{"formula": "Hf/GaP(110) metal-semiconductor junction", "xc": "DFT-r2SCAN", "interface energy [J/m²]": -0.936}
{"formula": "TaSi2 on Si(111), with segregated Pt", "xc": "DFT-r2SCAN", "interface energy [J/m²]": 1.21}
{"formula": "Mo on CdS(10-10)", "xc": "DFT-r2SCAN", "interface energy [J/m²]": 0.86}
{"formula": "Hf2Si on ZnO(10-10)", "xc": "DFT-r2SCAN", "interface energy [J/m²]": -3.39}
{"formula": "AuGa₂/GaN(000-1) metal-semiconductor junction", "xc": "DFT-r2SCAN", "interface energy [J/m²]": 1.57}
{"formula": "HfRu/ZnO(000-1) metal-semiconductor junction", "xc": "DFT-r2SCAN", "interface energy [J/m²]": -1.48}
{"formula": "Sb/O-terminated diamond(111) metal-semiconductor junction", "xc": "DFT-r2SCAN", "interface energy [J/m²]": -2.63}
{"formula": "Nb/BAs(110) metal-semiconductor junction", "xc": "DFT-r2SCAN", "interface energy [J/m²]": 0.31}
{"formula": "NbPd3 on InAlAs2(110)", "xc": "DFT-r2SCAN", "interface energy [J/m²]": 0.45}
{"formula": "Ta₃Sn/6H-SiC(0001) metal-semiconductor junction", "xc": "DFT-r2SCAN", "interface energy [J/m²]": 1.51}
{"formula": "Ni3B on Si(111)", "xc": "DFT-r2SCAN", "interface energy [J/m²]": -0.09}
{"formula": "Sc3Si5 on GaN(10-10)", "xc": "DFT-r2SCAN", "interface energy [J/m²]": -0.72}
{"formula": "Au5Sn on Ga2AsSb(001)", "xc": "DFT-r2SCAN", "interface energy [J/m²]": 0.18}
{"formula": "PtSi/CdZnTe₂(001) metal-semiconductor junction", "xc": "DFT-r2SCAN", "interface energy [J/m²]": 0.64}
{"formula": "NiGa/InAs(110) metal-semiconductor junction", "xc": "DFT-r2SCAN", "interface energy [J/m²]": 0.93}
{"formula": "HfSi2 on Si(110)", "xc": "DFT-r2SCAN", "interface energy [J/m²]": 1.25}